crystal  symmetry  method  result
tetragonal ZnPdPt3Co3  P4mm  GGA-PBEsol  volume of the unit cell 105.0 Å³; number of formula units Z 1; volume per atom 13.12 Å³
orthorhombic VTi3O8  C222  r2SCAN+U  unit cell volume 275.0 Å³; number of atoms in the cell 24
monoclinic W2O3I4  C2/m  rev-vdW-DF2  volume of the conventional unit cell 933.8 Å³; number of atoms in the cell 36
tetragonal thorium oxysulfide  P4/nmm  HSE06+D3  unit cell volume 102.5 Å³; number of atoms in the cell 6